Calculated properties

HSE predicts that strontium indium aluminum selenide (SrInAlSe4) in P4/nbm has a volume of 29 Å³ per atom.
r²SCAN predicts that C1 Eu2 Fe2 Ge2 in C2/m has a net magnetic moment of 2.0 μB per atom.